DFT results

PBEsol run on KRhTeSe [R3m] finished: highest zone-centre vibration of the computed cell = 218.0 cm⁻¹, energy of mixing from KRhSe2 and KRhTe2 in the R-3m structure = 5.615 meV/atom
PET-OMAD-S (machine-learned potential) run on GaBN2 [#115] finished: highest zone-centre vibration of the computed cell = 923.9 cm⁻¹
r²SCAN run on Mg3SOSe [#9] finished: highest zone-centre vibration of the computed cell = 521.0 cm⁻¹, energy of mixing from Mg3S2Se and Mg3O2Se in the Cc structure = 47.56 meV/atom
r²SCAN run on Cs2Rb2HFBr2 [P2/m] finished: highest zone-centre vibration of the computed cell = 599.1 cm⁻¹
SevenNet-0 (machine-learned potential) run on Y3In3Bi2O14 [C2] finished: highest zone-centre vibration of the computed cell = 705.3 cm⁻¹
EAM (force field) run on Ta3TiCo2 [#42] finished: highest zone-centre vibration of the computed cell = 320.6 cm⁻¹, energy of mixing from Ta2Co and Ti2Co in the I4/mcm structure = 55.07 meV/atom
PET-OMat-S (machine-learned potential) run on MgZnC [#215] finished: highest zone-centre vibration of the computed cell = 456.5 cm⁻¹, energy relative to the F-43m order = 68.36 meV/atom
HSE06 run on MgHg2ZnTe2S2 [#42] finished: highest zone-centre vibration of the computed cell = 300.4 cm⁻¹, energy of mixing from MgHg2ZnS4 and MgHg2ZnTe4 in the I-42m structure = 45.14 meV/atom
r²SCAN run on In4BiSb3 [#215] finished: highest zone-centre vibration of the computed cell = 169.6 cm⁻¹, energy of mixing from InSb and InBi in the F-43m structure = 3.854 meV/atom
HSE06 run on Ir3RhP4S4 [#146] finished: highest zone-centre vibration of the computed cell = 492.7 cm⁻¹, energy of mixing from IrPS and RhPS in the P213 structure = -0.427 meV/atom
r²SCAN run on CdZn3Te4 [Amm2] finished: highest zone-centre vibration of the computed cell = 175.4 cm⁻¹
PET-MAD-S 1.6 (machine-learned potential) run on LaPt2Au2 [#71] (remark: doubtful: it relaxed to a cell whose proportions differ from the given one's by over 8%) finished: highest zone-centre vibration of the computed cell = 185.4 cm⁻¹, energy of mixing from LaAu4 and LaPt4 in the I4/mmm structure = -2.051 meV/atom
r²SCAN run on ordered Al0.5In0.5Se [#8] finished: highest zone-centre vibration of the computed cell = 344.6 cm⁻¹
PBEsol run on fergusonite LuNbO4 [C2/c] finished: highest zone-centre vibration of the computed cell = 799.7 cm⁻¹
PET-OMAD-S (machine-learned potential) run on Ta2Zr [#12] finished: highest zone-centre vibration of the computed cell = 159.2 cm⁻¹
HSE06 run on Sr2Y2AgAuSe6 [Amm2] finished: highest zone-centre vibration of the computed cell = 192.4 cm⁻¹, energy of mixing from SrYAgSe3 and SrYAuSe3 in the Cmcm structure = -0.514 meV/atom